Simulation summary

tetragonal barium strontium indium oxide Ba2SrIn2O6 in I4/mmm / r²SCAN / Fröhlich polaron constant α of conduction electrons: 2.04 / e⁻ polaron binding energy: 97 meV / electron polaron mass: 0.52 m₀ / average LO phonon energy: 46 meV
monoclinic Ga4GeS7 in Pc / r²SCAN / Fröhlich polaron constant α of conduction electrons: 1.46 / e⁻ polaron binding energy: 37 meV / electron polaron mass: 0.50 m₀ / Fröhlich polaron coupling constant for holes: 3.73 / polaron binding energy E_p (holes): 100 meV / polaron mass for holes: 7.2 m₀